{"formula": "K₅WO₆", "sg": "C2/m", "xc": "r2SCAN", "PDOS(EF) of tungsten 5d orbitals per eV per atom of W": 0.004, "PDOS(EF) of oxygen 2p orbitals per eV per atom of O": 1.29}
{"formula": "MoMnSi", "sg": "P6̄2m", "xc": "r2SCAN", "shear modulus μ [GPa]": 112, "modulus of elasticity [GPa]": 279, "ν": 0.25, "ρ [g/cm³]": 7.33, "B [GPa]": 185, "universal elastic anisotropy (AU)": 0.34}
{"formula": "Y₃InO₆", "sg": "R3̄", "case": "absolute temperature 600 K", "xc": "r2SCAN", "phonon frequency below which 50% of the heat is carried [cm^-1]": 63, "phonon frequency below which 90% of the heat is carried [cm^-1]": 165}
{"formula": "KHf3O2N2", "sg": "R-3m", "xc": "r2SCAN+rVV10", "magnetic moment per atom [μB per atom]": 0.00}
{"formula": "Sr₄Fe₃IrSi₄", "sg": "Pm", "xc": "r2SCAN+rVV10", "mean Bader charge on strontium atoms [e]": 1.20, "mean Bader charge on iron atoms [e]": 0.06, "mean Bader charge on iridium atoms [e]": -1.97, "mean Bader charge on silicon atoms [e]": -0.75}
{"formula": "Ti₃Fe₈Ge", "sg": "R3m", "xc": "r2SCAN", "electron occupation of the 4p subshell per germanium atom": 3.3, "DOS-weighted average of E − EF over occupied Ge 4p states [eV]": -3.98}
{"formula": "FrLiHgS₂", "sg": "I4̄m2", "xc": "PET-MAD-S 1.6+D3(BJ) (machine-learned potential)", "frequency of the lowest Γ-point optical mode (negative values denote imaginary frequencies) [cm^-1]": 41.55}
{"formula": "Cs₂NaSmBr₆", "sg": "Fm3̄m", "xc": "r2SCAN+rVV10", "remark": "4f levels left out", "distance to the convex hull [meV/atom]": 0.0, "ρ [g/cm³]": 4.22}
{"formula": "MoSeS", "sg": "P-6m2", "xc": "r2SCAN and r2SCAN+rVV10", "total (electronic + ionic) dielectric constant": 12.7}
{"formula": "Cs₄AuCl₃", "sg": "Cmmm", "xc": "r2SCAN + spin-orbit coupling", "magnitude of the valence-band spin splitting [meV]": 0.00, "VB spin-splitting coefficient α [eV Å]": 0.00, "conduction band spin-splitting energy [meV]": 0.00, "conduction-band spin-splitting coefficient α [eV Å]": 0.00}
{"formula": "Ba₃NiIr₂O₉", "sg": "P6₃/mmc", "xc": "r2SCAN+U", "ρ [g/cm³]": 8.10}
{"formula": "PbNiO3", "sg": "R3c", "xc": "r2SCAN+U", "ΔHf [eV atom⁻¹]": -1.15}
{"formula": "Yb(NH₂)₂", "sg": "I4₁/amd", "xc": "HSE06", "calculated smallest valence-to-conduction band separation at the same k-point [eV]": 0.58}
{"formula": "Si₃N₄ glass", "case": "Si(N) defect, avg. over sites", "xc": "HSE06", "remark": "this method failed its lab check in oxides; a learned potential made the glass", "ε(+1/−1) − Ev [eV]": 2.21, "Ec − ε(+1/−1) [eV]": 2.00}
{"formula": "SrCu3Sn4O12", "sg": "Im-3", "case": "O 1s core level", "xc": "HSE06", "EB measured from E_VBM [eV]": 526.99}
{"formula": "eta-Mo₄Co₂C", "xc": "r2SCAN", "vibrational Helmholtz energy A_vib at 50 K [meV/atom]": 46, "vibrational Helmholtz energy A_vib at 100 K [meV/atom]": 44, "vibrational Helmholtz energy A_vib at 200 K [meV/atom]": 31, "vibrational Helmholtz energy A_vib at 298 K [meV/atom]": 8, "vibrational Helmholtz energy A_vib at 600 K [meV/atom]": -102, "vibrational Helmholtz energy A_vib at 1000 K [meV/atom]": -305}
{"formula": "junction between GaSb and CdSe, strained to GaSb (110)", "xc": "HSE06 + spin-orbit coupling", "VBM of GaSb relative to CdSe [eV]": 1.474, "calculated bandgap of GaSb [eV]": 0.593, "calculated bandgap of CdSe [eV]": 1.389}
{"formula": "Mn₂PtPd(110) surface", "sg": "Pmmm", "case": "8.9 Å thick", "xc": "PET-OMat-S (machine-learned potential)", "remark": "not the ground state", "surface formation energy [J/m²]": 1.27}
{"formula": "YRuGa₂", "sg": "P2₁/m", "xc": "r2SCAN", "unscreened intraband plasma energy [eV]": 3.51, "lowest principal unscreened plasma frequency [eV]": 3.04, "lowest plasmon frequency [eV]": 16.15, "solar absorptivity of the opaque material [%]": 45, "luminous transmittance T_lum for a 10 nm thin film [%]": 26, "width of the hyperbolic frequency range [eV]": 0.00}
{"formula": "lanthanum-aluminum-oxygen glass (20 at.% La, 20 at.% Al and 60 at.% O)", "case": "vanadium incorporated on the Al site, avg. over sites", "xc": "HSE06", "remark": "this method failed its lab check; a learned potential made the glass", "ε(+2/+1) − Ev [eV]": 1.74, "Ec − ε(+2/+1) [eV]": 3.52, "ε(+1/0) − Ev [eV]": 2.88, "Ec − ε(+1/0) [eV]": 2.39, "ε(0/−1) − Ev [eV]": 4.43, "Ec − ε(0/−1) [eV]": 0.84}
{"formula": "Na₄FeI₆F", "sg": "F4̄3m", "xc": "r2SCAN+U+rVV10", "m*_DOS (electrons) [m₀]": 2.0, "electron effective density of states (Nc) at 300 K [cm^-3]": 7e+19, "energy difference from the first conduction band to the next with the same spin [eV]": 0.13, "valence-band hole effective mass [m₀]": 2.7, "density-of-states mass md* for holes [m₀]": 4.2, "effective density of states in the valence band at 300 K [cm^-3]": 2.1e+20}
{"formula": "AlHf₂NbO₈", "sg": "I4̄m2", "case": "(001) biaxial strain, ε = -2.4%", "xc": "HSE06", "lattice parameter a [Å]": 6.541, "lattice constant c [Å]": 6.492, "ρ [g/cm³]": 7.233, "mean nearest-neighbor separation [Å]": 1.823, "smallest first-neighbour distance of oxygen [Å]": 1.753, "longest center-to-vertex distance in the O coordination polyhedron [Å]": 1.805}
{"formula": "CaYbH2Cl2", "sg": "P4mm", "case": "at 300 K", "xc": "r2SCAN", "median phonon group velocity (heat-carrying modes, minimum-κ direction) [km/s]": 1.6, "median lifetime of the phonons responsible for heat conduction along the hardest heat-flow direction [ps]": 10}
{"formula": "ZrIr₂Au", "sg": "P4/mmm", "case": "uniaxially strained by -2% along [001]", "xc": "PBEsol", "electronic density of states near the Fermi level (within about 0.2 eV) [states/eV per atom]": 0.713, "mean Fermi velocity ⟨vF⟩ [10⁵ m/s]": 3.610, "strain energy Es [meV/atom]": 4.759, "σ_uniaxial (tensile > 0) [GPa]": -4.827}
{"formula": "LiAg₂ScF₆", "sg": "P2₁/c", "xc": "r2SCAN + spin-orbit coupling", "magnitude of the valence-band spin splitting [meV]": 0.00, "VB spin-splitting coefficient α [eV Å]": 0.00, "conduction band spin-splitting energy [meV]": 0.00, "conduction-band spin-splitting coefficient α [eV Å]": 0.00}
{"formula": "Sr4BiSbO", "sg": "I4mm", "xc": "HSE06 + spin-orbit coupling", "intrinsic σ/τ along the a axis at 600 K [×10¹⁸ per Ω m s]": 8.8e-05, "intrinsic σ/τ along the a axis at 900 K [×10¹⁸ per Ω m s]": 0.0059, "ratio of c-axis electrical conductivity to relaxation time at 600 K without doping [×10¹⁸ per Ω m s]": 1.7e-05, "ratio of c-axis electrical conductivity to relaxation time at 900 K without doping [×10¹⁸ per Ω m s]": 0.0013}
{"formula": "Cs₃Tb₂TmS₆", "sg": "C2/m", "xc": "r2SCAN+rVV10 shifted to the HSE06 gap", "long-wavelength refractive index": 2.18, "electronic contribution to the dielectric constant": 4.75, "n(589 nm)": 2.28, "optical birefringence (λ → ∞)": 0.055, "birefringence (λ = 589 nm)": 0.070, "Abbe value": 15}
{"formula": "Mg₆ZrS₈", "sg": "Fm3̄m", "case": "hole carriers", "xc": "HSE06 + spin-orbit coupling", "thermopower at 600 K for a doping level of 1e+18 cm⁻³ [μV K⁻¹]": 721, "thermopower at 600 K for a doping level of 1e+19 cm⁻³ [μV K⁻¹]": 523, "thermopower at 600 K for a doping level of 1e+20 cm⁻³ [μV K⁻¹]": 327, "thermopower at 600 K for a doping level of 1e+21 cm⁻³ [μV K⁻¹]": 149}
{"formula": "Tl₂SrV₃F₁₂", "sg": "C2/m", "xc": "r2SCAN+U", "atomic volume [Å³ per atom]": 15.6}
{"formula": "LaCuOSe", "sg": "P4/nmm", "case": "on the lattice of LaCuOTe", "measured": "unstrained LaCuOSe (ZrCuSiAs type, P4/nmm): band gap 2.8 eV", "xc": "PBEsol", "calculated lowest direct bandgap [eV]": 1.062}
{"formula": "NaAcSn₂Br₈", "sg": "P2/m", "xc": "r2SCAN+rVV10", "shortest Sn–Br distance [Å]": 2.87, "shortest Na–Br distance [Å]": 2.92, "shortest Ac–Br distance [Å]": 3.03}
{"formula": "V₆C₅", "sg": "P3₁12", "xc": "r2SCAN", "rms thermal displacement of V atoms parallel to c at 298 K [Å]": 0.050, "rms displacement of V perpendicular to c at 298 K [Å]": 0.050, "rms thermal displacement of C atoms parallel to c at 298 K [Å]": 0.056, "rms displacement of C perpendicular to c at 298 K [Å]": 0.057}